Simulation summary

Formula  Symmetry  Theory  Result
Ba2AgWO6  C2/m  DFT-r2SCAN  electron mass (along c) 0.84 m_e; electron mass (along b) 1.3 m_e; electron mass (normal to the bc plane) 21 m_e
Cs1 Ni1 Se3 Th1  P-1  r²SCAN+rVV10  electron mass (at 2° from a) 4.1 m_e; electron mass (at 5° from the normal to the ab plane) 10 m_e; electron mass (at 5° from b) 41 m_e